Calculated properties

## EuSbO2Cl (Cmcm)
r2SCAN results
total magnetic moment per atom: 1.40 μ_B/atom

## SnCrAuSe3 (Cmcm)
r2SCAN results
total magnetic moment per atom: 0.50 μ_B/atom

## Ga2CoFeV2Mo2 (P-4m2)
r2SCAN results
total magnetic moment per atom: 0.82 μ_B/atom

## SnCu3Cs2F12 (P21/c)
r2SCAN results
total magnetic moment per atom: 0.00 μ_B/atom

## Y2Fe17C3 (R-3m)
r2SCAN results
total magnetic moment per atom: 1.91 μ_B/atom

## W2SrO7 (P4/mmm)
r2SCAN results
total magnetic moment per atom: 0.00 μ_B/atom

## Au2Cs6I2Cl (C2/m)
r²SCAN+rVV10 results
total magnetic moment per atom: 0.09 μ_B/atom

## Sc6PtBi2 (P-62m)
r2SCAN results
total magnetic moment per atom: 0.47 μ_B/atom